First-principles data

* In4GaAlP6 (space group Cm): PET-MAD-S 1.6 (machine-learned potential) conventional cell volume 571.6 Å³, number of atoms in the cell 24
* Fe2Pt2PdNi (space group Cm): PET-OMat-S (machine-learned potential) cell volume (Z = 2) 156.6 Å³
* Cr₂O₆Te (space group P-31m): r2SCAN+rVV10 unit-cell volume (Z = 1) 89.01 Å³, volume per atom 9.890 Å³
* sodium lanthanum indium chloride (NaLaIn₂Cl₆) (space group R3): vdW-DF-cx conventional cell volume (hexagonal axes, Z = 3) 923.7 Å³
* samarium tin oxide (Sm₂Sn₂O₇) (space group P2₁/c): r2SCAN unit cell volume (44 atoms) 599.3 Å³
* ordered Ga₀.₈Al₀.₂Sb (space group Imm2): PET-OMat-S (machine-learned potential) unit-cell volume (20 atoms) 601.2 Å³, volume per atom 30.06 Å³
* IO₂Ta (space group Cmcm): r2SCAN+rVV10 cell volume (16 atoms) 304.6 Å³
* manganese iron fluoride (MnFe₂F₈) (space group I-42m): r2SCAN (remark: not the ground state) conventional cell volume 252.2 Å³, number of atoms in the cell 22, volume per atom 11.46 Å³
* tantalum tungsten nitride (TaWN) (space group P31m): MACE-MPA-0 (machine-learned potential) unit cell volume (9 atoms) 117.0 Å³
* AuGaGeSe₄ (space group I-4): PBE unit cell volume 362.5 Å³, number of atoms in the cell 14
* LaIr₂ intermetallic (space group Fd-3m): AM05 cell volume 442.8 Å³, number of atoms in the cell 24, volume per atom 18.45 Å³
* NaBa₃Ir₄ intermetallic (space group P6₃/mmc): r2SCAN+rVV10 unit cell volume (Z = 2) 454.2 Å³, volume per atom 28.39 Å³